Calculated properties

Q: What does MACE-MPA-0 (machine-learned potential) give for BaAl2ZrO6 [I-42m]?
A: The cell volume V (20 atoms) is 223.1 Å³.

Task: estimate the DFT-r2SCAN result for Sc5Rh4Cu [P4/mmm].
Answer: cell volume (Z = 1) 167.4 Å³

Task: estimate the r²SCAN+rVV10 result for ZnCr2ZrSe6 [P-3m1].
Answer: conventional cell volume (Z = 1) 215.1 Å³

Task: estimate the r²SCAN+rVV10 result for PaSn4S7 [Cm].
Answer: unit cell volume 618.0 Å³, number of atoms in the cell 24 and volume per atom 25.75 Å³

Q: What does PBE0 give for cubic perovskite ZnCsF3?
A: The unit cell volume is 76.20 Å³ and the number of formula units Z is 1.

Task: estimate the r²SCAN+U result for Sr2FeWO6 [P21/c].
Answer: cell volume (Z = 2) 253.8 Å³ and volume per atom 12.69 Å³

Task: estimate the DFT-r2SCAN result for Tl5Y3 [Cmcm].
Answer: conventional cell volume (Z = 4) 853.4 Å³

Q: What does SevenNet-l3i5 (machine-learned potential) give for Fe5CoPt4 [Cmmm]?
A: The unit cell volume (20 atoms) is 268.0 Å³.

Task: estimate the DFT-HSE06 result for MgAl6O10 [Cm].
Answer: cell volume V (136 atoms) 1263 Å³

Task: estimate the r²SCAN+rVV10 result for α-TeO2 [P41212].
Answer: unit-cell volume 175.0 Å³, number of atoms in the cell 12 and volume per atom 14.58 Å³

Q: What does BEEF-vdW give for TaRb3Te4 [I-43m]?
A: The conventional cell volume (Z = 2) is 730.2 Å³ and the volume per atom is 45.64 Å³.

Task: estimate the r²SCAN+rVV10 result for C15H17NO4 [P-1].
Answer: unit cell volume 630.5 Å³ and number of formula units Z 2

Task: estimate the PET-OMat-S (machine-learned potential) result for S [P3_121].
Answer: unit cell volume (3 atoms) 103.4 Å³ and volume per atom 34.46 Å³

Task: estimate the DFT-PBE result for CuO [P4_2/mmc].
Answer: unit-cell volume 45.65 Å³ and number of atoms in the cell 4

Q: What does DFT (LDA) give for ordered Ge0.5Sn0.5S [C2/m]?
A: The volume of the conventional unit cell is 334.2 Å³ and the number of atoms in the cell is 16.

Task: estimate the SCAN result for Li2MgSiSe4 [I-42m].
Answer: cell volume 373.7 Å³ and number of atoms in the cell 16

Task: estimate the DFT-PBE result for Li2CdPb [Fm-3m].
Answer: cell volume V 322.3 Å³ and number of atoms in the cell 16

Q: What does DFT-r2SCAN give for SnZn2GeN4 [Pmn2_1]?
A: The unit-cell volume (16 atoms) is 197.3 Å³.

Task: estimate the r²SCAN+rVV10 result for SnAl4Sb2Se [I-42m].
Answer: unit cell volume 446.6 Å³ and number of formula units Z 2

Q: What does DFT-r2SCAN give for Al7AgCa2 [P-4m2]?
A: The conventional cell volume (Z = 1) is 207.5 Å³ and the volume per atom is 20.75 Å³.

Task: estimate the DFT-r2SCAN result for Sc2CsSbO6 [R-3].
Answer: unit cell volume (hexagonal axes, Z = 3) 553.8 Å³ and volume per atom 18.46 Å³

Task: estimate the DFT-r2SCAN result for Ni2ZrSb2 [I4/mmm].
Answer: cell volume V (Z = 2) 182.1 Å³ and volume per atom 18.21 Å³

Q: What does r²SCAN+rVV10 give for Ge3As6S [Cm]?
A: The unit-cell volume (40 atoms) is 1002 Å³.

Q: What does DFT-r2SCAN give for ZnCu2GeTe3S [P1]?
A: The cell volume V (Z = 1) is 198.4 Å³.

Q: What does MACE-MPA-0 (machine-learned potential) give for In4Mn2Sc [I4/mmm]?
A: The unit cell volume is 287.0 Å³ and the number of formula units Z is 2.

Q: What does WC give for Si [Ia-3]?
A: The unit cell volume (16 atoms) is 289.2 Å³.

Q: What does DFT-PBE give for Si2CGe [R3m]?
A: The unit-cell volume (hexagonal axes) is 194.8 Å³ and the number of formula units Z is 3.

Task: estimate the r²SCAN+rVV10 result for ScAg2SbO5 [P3].
Answer: conventional cell volume (Z = 6) 709.6 Å³

Task: estimate the PET-OMat-S (machine-learned potential) result for Ga4Fe [P4/mmm].
Answer: unit cell volume 86.09 Å³ and number of formula units Z 1

Q: What does r²SCAN+SOC give for Au4AgSr2Sb3 [P-4m2]?
A: The unit cell volume (Z = 1) is 247.0 Å³.

Q: What does rev-vdW-DF2 give for Zr3Te2S4 [P3m1]?
A: The unit cell volume is 224.3 Å³, the number of atoms in the cell is 9 and the volume per atom is 24.92 Å³.

Task: estimate the DFT-r2SCAN result for Ga3Ni5Ce [Cmcm].
Answer: volume of the unit cell 532.1 Å³ and number of formula units Z 4